compound, symmetry, theory, remark, magnetic moment [μB per formula unit]
LaSbSiO6, No. 163, r²SCAN, -, 0.00
NiLu2O4, No. 69, GAM, -, 0.00
Fe2LaSrO6, No. 155, r2SCAN+U, -, 9.0
Fe3Mn, No. 51, r²SCAN, another spin order may be lower, 11.70
AlIn5O4, No. 12, r²SCAN, -, 0.00
IrMnO4, No. 10, DFT-LDA, another spin order may be lower, 2.45
yavapaiite-type BaGeP2O8, -, HSE, -, 0.00
FeMnSc2Si2, No. 26, r²SCAN, -, 0.00
LiPSe2, No. 9, r²SCAN, -, 0.00
SnFe3Mg4P16O48, No. 2, r2SCAN+U, the magnetic order is undecided, 4.00
Bi4Tc3O12, Aea2, HSE, -, 0.00
YSe2F, No. 14, r2SCAN+rVV10, -, 0.00
Mn4TiSc, No. 216, optB88-vdW, another spin order may be lower, 1.69
FeCa4O5, No. 166, r2SCAN+U, the magnetic order is undecided, 4.0
ZnNa2S2, No. 72, HSEsol, -, 0.00
Ni2CoRu, No. 166, optB86b-vdW, another spin order may be lower, 2.43
AlPd2Li2, No. 166, r2SCAN+rVV10, -, 0.00
Li2Cd3S4, P42/nmc, r2SCAN+rVV10, -, 0.00
ZnLu2N, No. 63, r²SCAN, -, 0.00
Mo3O8, No. 13, r2SCAN+U, -, 0.00
orthorhombic LuF3, -, r2SCAN+D4, -, 0.00
TiAgO2, No. 194, r2SCAN+U, -, 0.00
ThCr2Si2-type Co2SrP2, -, GGA-PBEsol, -, 0.79
V3HfS3Se5, No. 6, HISS, another spin order may be lower, 3.49
ZrAsSe, No. 71, r2SCANh, -, 0.00
Ca3PI3, No. 221, r2SCAN+rVV10, -, 0.00
In2Zr4C3, No. 164, r2SCAN+rVV10, -, 0.00
Bi2CaSiO6, No. 19, r2SCAN+rVV10, -, 0.00
CuPdZr2F11, C2/m, r²SCAN, -, 2.00
Ni4SrO8, No. 166, r²SCAN, -, 0.00
VTlTeO5, No. 9, r2SCAN+rVV10, -, 0.00
Ca6GaAl2, Immm, r²SCAN, -, 0.93